Calculated properties

FeCoAl (P3m1) by r2SCAN → elastic constant C<sub>11</sub> 323 GPa, elastic constant C<sub>12</sub> 113 GPa, elastic constant C<sub>13</sub> 80.3 GPa, elastic constant C<sub>33</sub> 344 GPa, elastic constant C<sub>44</sub> 26.0 GPa, elastic constant C<sub>14</sub> -52.7 GPa
rhombohedral silver palladium fluoride (Ag<sub>6</sub>PdF<sub>12</sub>) (R-3) by r2SCAN → elastic constant C<sub>15</sub> -2.3 GPa
TiV3Mn4 (Pmmm) by r2SCAN → elastic constant C<sub>11</sub> 170 GPa, elastic constant C<sub>12</sub> 12.9 GPa, elastic constant C<sub>13</sub> -4.2 GPa, elastic constant C<sub>22</sub> 168 GPa, elastic constant C<sub>23</sub> 35.5 GPa, elastic constant C<sub>33</sub> 175 GPa
LaScAg2 (P4/mmm) by r2SCAN → elastic constant C<sub>11</sub> 83.6 GPa, elastic constant C<sub>12</sub> 51.5 GPa, elastic constant C<sub>13</sub> 59.9 GPa, elastic constant C<sub>33</sub> 110 GPa, elastic constant C<sub>44</sub> 27.4 GPa, elastic constant C<sub>66</sub> 40.2 GPa
orthorhombic Sr<sub>2</sub>MgAsP (Cmc2<sub>1</sub>) by r²SCAN+rVV10 → elastic constant C<sub>44</sub> 26.4 GPa, elastic constant C<sub>55</sub> 39.4 GPa, elastic constant C<sub>66</sub> 36.2 GPa
triclinic intermetallic Ag<sub>3</sub>Zn<sub>2</sub>Al<sub>3</sub> (P-1) by r2SCAN → elastic constant C<sub>45</sub> 5.5 GPa, elastic constant C<sub>46</sub> 1.2 GPa, elastic constant C<sub>56</sub> 0.1 GPa
Zr2Nb4Al3C3 (C2/c) by r2SCAN → elastic constant C<sub>11</sub> 317 GPa, elastic constant C<sub>12</sub> 103 GPa, elastic constant C<sub>13</sub> 90.8 GPa, elastic constant C<sub>22</sub> 315 GPa, elastic constant C<sub>23</sub> 89.3 GPa, elastic constant C<sub>33</sub> 296 GPa
Sr2PbO4-type Mn<sub>2</sub>GeO<sub>4</sub> by r²SCAN+U → elastic constant C<sub>44</sub> 86.3 GPa, elastic constant C<sub>55</sub> 40.1 GPa, elastic constant C<sub>66</sub> 85.6 GPa
fresnoite-type Ba<sub>2</sub>VSi<sub>2</sub>O<sub>8</sub> by r²SCAN+U → elastic constant C<sub>11</sub> 194 GPa, elastic constant C<sub>12</sub> 91.1 GPa, elastic constant C<sub>13</sub> 49.4 GPa, elastic constant C<sub>33</sub> 102 GPa, elastic constant C<sub>44</sub> 31.8 GPa, elastic constant C<sub>66</sub> 70.6 GPa
LaCoIn2 (Cmcm) by r2SCAN → elastic constant C<sub>11</sub> 122 GPa, elastic constant C<sub>12</sub> 43.7 GPa, elastic constant C<sub>13</sub> 66.2 GPa, elastic constant C<sub>22</sub> 109 GPa, elastic constant C<sub>23</sub> 53.7 GPa, elastic constant C<sub>33</sub> 85.6 GPa
trigonal Sr<sub>3</sub>Fe<sub>3</sub>TaSi<sub>2</sub>O<sub>14</sub> (P321) by r²SCAN+U and HSE06 → elastic constant C<sub>11</sub> 133 GPa, elastic constant C<sub>12</sub> 73.3 GPa, elastic constant C<sub>13</sub> 73.0 GPa, elastic constant C<sub>33</sub> 194 GPa, elastic constant C<sub>44</sub> 43.0 GPa, elastic constant C<sub>14</sub> -7.8 GPa
rhombohedral intermetallic La<sub>4</sub>Zn<sub>2</sub>GaAl (R-3m) by r2SCAN → elastic constant C<sub>11</sub> 92.2 GPa, elastic constant C<sub>12</sub> 33.5 GPa, elastic constant C<sub>13</sub> 25.9 GPa, elastic constant C<sub>33</sub> 98.7 GPa, elastic constant C<sub>44</sub> 23.3 GPa, elastic constant C<sub>14</sub> -8.7 GPa
orthorhombic La<sub>4</sub>PTe<sub>3</sub> (Cmmm) by r²SCAN+rVV10 → elastic constant C<sub>11</sub> 104 GPa, elastic constant C<sub>12</sub> 19.5 GPa, elastic constant C<sub>13</sub> 66.0 GPa, elastic constant C<sub>22</sub> 151 GPa, elastic constant C<sub>23</sub> 17.2 GPa, elastic constant C<sub>33</sub> 105 GPa
orthorhombic C<sub>6</sub>H<sub>8</sub>MnN<sub>10</sub>O<sub>2</sub> (Aea2) by r²SCAN+rVV10 → elastic constant C<sub>44</sub> 8.1 GPa, elastic constant C<sub>55</sub> 27.7 GPa, elastic constant C<sub>66</sub> 16.7 GPa
tetragonal intermetallic CaNbIr (P4/nmm) by r2SCAN → elastic constant C<sub>11</sub> 172 GPa, elastic constant C<sub>12</sub> 83.0 GPa, elastic constant C<sub>13</sub> 59.9 GPa, elastic constant C<sub>33</sub> 94.7 GPa, elastic constant C<sub>44</sub> 28.7 GPa, elastic constant C<sub>66</sub> 45.8 GPa
cubic intermetallic HfMn<sub>4</sub>In (F-43m) by r2SCAN → elastic constant C<sub>11</sub> 133 GPa, elastic constant C<sub>12</sub> 27.7 GPa, elastic constant C<sub>44</sub> 76.7 GPa